Simulation summary

Compound & Space group & Case & Method & E$_{form}$ [eV per atom] \\
\hline
Hf2TaZr3N6 & R32 & - & r2SCAN+SOC & -1.77 \\
RbNa$_{2}$SmI$_{6}$ & R3, No. 146 & - & r2SCAN+rVV10 & -1.56 \\
Na$_{4}$Ni$_{3}$Pd$_{3}$ & Cm, No. 8 & - & SOGGA & 0.33 \\
BaNiC$_{2}$ & Amm2, No. 38 & - & r2SCAN & -0.10 \\
CaYTe$_{2}$ & P6$_{3}$/mmc, No. 194 & - & r2SCAN+rVV10 & -1.69 \\
ScNi$_{5}$ & Cmmm, No. 65 & - & MACE-MPA-0 (machine-learned potential) & -0.23 \\
NbAu$_{2}$ & P6/mmm, No. 191 & - & HSE06 & -0.13 \\
Y$_{2}$ZnAs$_{2}$Se & R3m, No. 160 & - & r2SCAN+rVV10 & -1.48 \\
HfTa6Mo5 & Immm & - & r2SCAN & -0.12 \\
YLu & P-6m2 & 1 + 1 superlattice & MACE-MPA-0 (machine-learned potential) & 0.01 \\
MoRh$_{4}$Ir & Cmmm, No. 65 & - & r2SCAN & -0.21 \\
Zn4H2SCl4 & Cmc21 & - & HSE06 & -0.86 \\